Computed values

W5N6 (P63/mcm) by DFT (r2SCAN) -> unit cell volume 232.1 Å³, number of atoms in the cell 22
CaCuO3 (Pm-3m) by DFT (r2SCAN) -> unit cell volume 52.65 Å³, number of atoms in the cell 5, volume per atom 10.53 Å³
LaAgGa2Al (I-4m2) by PET-OMat-S (machine-learned potential) -> unit cell volume 208.1 Å³, number of atoms in the cell 10, volume per atom 20.81 Å³
CsRhTe2 (R-3m) by PET-OMat-S (machine-learned potential) -> unit cell volume (hexagonal axes, Z = 3) 379.1 Å³
Sr2OsH6 (Fm-3m) by DFT-PBEsol -> unit cell volume (Z = 4) 431.0 Å³, volume per atom 11.97 Å³
Y2ScNi2Bi5 (I-42d) by r²SCAN+rVV10 -> unit cell volume 1005 Å³, number of formula units Z 4, volume per atom 25.13 Å³
Nb3CrAl2C2 (P3m1) by vdW-DF-cx -> unit cell volume 109.2 Å³, number of formula units Z 1, volume per atom 13.65 Å³
TaTi3Ru4 (Im-3m) by SevenNet-0 (machine-learned potential) -> unit cell volume (Z = 2) 241.0 Å³
NiCo2SnO6 (C2/m) by r²SCAN+U+rVV10 -> unit cell volume (Z = 2) 229.4 Å³
Al5BP6 (P31m) by vdW-DF2 -> unit cell volume (Z = 1) 244.2 Å³
CuAuSb4 (Fdd2) by AM05 -> unit cell volume 1156 Å³, number of formula units Z 8, volume per atom 24.09 Å³
cubic antiperovskite Rb3AuO by DFT-PBEsol -> unit cell volume (Z = 1) 163.5 Å³